First-principles data

According to a hydrogen-like model (on r2SCAN's band mass), Cl on the Te site in orthorhombic Cd2ZnTe2Se in Cmc21 (remark: a hydrogen-like estimate) has a defect's deepest level by HSE06, from the nearer band edge of 0.01 eV and a Cl's donor level below the conduction-band bottom, by HSE06 of 0.01 eV. At the DFT (r2SCAN) level, orthorhombic LiZn2F5 in Cmcm shows an energy above hull of 39 meV/atom, a cohesive energy of 3.81 eV/atom and a density of 3.99 g/cm³. According to r2SCAN with HSE06 band edges, F on O's site in gamma-BiB3O6 in P21/c (site 4e at 0.23 0.58 0.94, in the growth that favours it most) has a formation energy with Fermi level in mid gap of 0.19 eV. At the DFT (r2SCAN) level, rhombohedral Zr2Ti3Ir in R-3m (remark: metallic, and in good metals electrons carry most of the heat) shows an electronic thermal conductivity by Wiedemann Franz at 300 K of 13 W/(m K), a bulk over shear modulus of 2.47, a longitudinal sound speed of 5.28 km/s, a transverse sound speed of 2.71 km/s, a mean sound speed of 3.03 km/s, a Debye temperature of 342 K and a minimum lattice thermal conductivity of 0.86 W/(m K). At the hybrid DFT (HSE06) level, tetragonal USnO in P4/nmm shows a computed band gap of 0.0 eV. At the r2SCAN shifted to the HSE06 gap level, orthorhombic ZnAlF5·2H2O in Imma shows an onset of direct absorption at 1 per μm of 7.89 eV, a computed onset above band gap of 0.31 eV, an onset of direct absorption at 10 per μm of 9.48 eV, a direct absorption at 589 nm of 0.00 per μm and an efficiency of an ideal solar cell 0.5 μm thick by direct absorption of 0.0 %. According to DFT (r2SCAN), rhombohedral PtCu2Sn4 in R-3m has a unscreened plasma energy of free electrons of 6.93 eV, a least unscreened plasma energy over polarisations of 6.53 eV, a lowest plasmon of 14.29 eV, a plasmonic quality −ε1/ε2 at 633 nm of 0.45, a sunlight absorbed by an opaque piece of 28 % and a daylight through a 10 nm film of 16 %. At the DFT (r2SCAN) level, orthorhombic Ni5Ag3 in Cmmm shows a density of 9.86 g/cm³. According to hybrid DFT (HSE06), rhombohedral CsSiI3 in R3m has a computed band gap of 0.7 eV. At the DFT (r2SCAN) level, monoclinic RbBe2P3O10 in C2/c shows a highest phonon frequency of 1307 cm-1, a highest longitudinal phonon frequency at gamma of 1307 cm-1, a mean phonon frequency of 552 cm-1, a Debye temperature of the mean phonon frequency of 1059 K, a widest phonon gap of 58 cm-1 and a zero point energy of 102.7 meV/atom. According to PET-MAD-S 1.6 (machine-learned potential), triclinic RaI3Br in P1 has a formation energy of -1.5 eV/atom. At the HSE06 + spin-orbit coupling level, CB electrons in orthorhombic SrCaGe in Pnma shows a Seebeck coefficient at 600 K (doping 1e+18 per cm³) of -458 μV/K, a Seebeck coefficient at 600 K (doping 1e+19 per cm³) of -265 μV/K, a Seebeck coefficient at 600 K (doping 1e+20 per cm³) of -115 μV/K and a Seebeck coefficient at 600 K (doping 1e+21 per cm³) of -73 μV/K.